Computed values

[DFT-r2SCAN] SnGaSrH (No. 156): mean electron effective mass = 0.24 m_e
[r2SCAN+rVV10] TlK₃Br₄ (No. 139): mean electron effective mass = 0.50 m_e
[DFT-r2SCAN] RhAgLi₂F₈ (No. 65): mean electron effective mass = 37.00 m_e
[r2SCAN+rVV10] lead(II) telluride (No. 194): mean electron effective mass = 0.20 m_e; vs experiment: PbTe (halite, Fm-3m): electron mass = 0.21 m_e (density-of-states)
[r2SCAN+U] Sr3CaMn2O8 (P4mm): mean electron effective mass = 0.43 m_e
[DFT-r2SCAN] MnNdSbO (No. 129): mean electron effective mass = 2.40 m_e
[r2SCAN+rVV10] HgRb₂Cl₂F₂ (No. 139): mean electron effective mass = 0.57 m_e
[DFT-r2SCAN] CuCaKF₆ (No. 74): mean electron effective mass = 6.10 m_e
[DFT-r2SCAN] Hg₄Au₃AgSe₄ (No. 2) (remark: doubtful: it relaxed to a cell whose proportions differ from the given one's by over 8%): mean electron effective mass = 0.26 m_e
[DFT (LDA)] GeBi₂Te₄ (No. 166), -3.6% axial strain in the [112̄0] direction (remark: doubtful: the gap is so narrow that the bands may be inverted): mean electron effective mass = 0.08 m_e
[PBEsol+D3] Mg₄Hg₂S₃Se₃ (No. 156): mean electron effective mass = 0.11 m_e
[DFT-PBEsol] BiMgRb (No. 129): mean electron effective mass = 0.06 m_e
[DFT (LDA)] CuRbH₂ (No. 227): mean electron effective mass = 0.21 m_e
[r2SCAN+U] Ti₆Ba₂O₁₃ (No. 12): mean electron effective mass = 6.10 m_e
[DFT-PBEsol] YInOSe2 (P4/nmm): mean electron effective mass = 0.16 m_e
[mTASK] Zn₃Cd₂S₂Se₃ (No. 160): mean electron effective mass = 0.19 m_e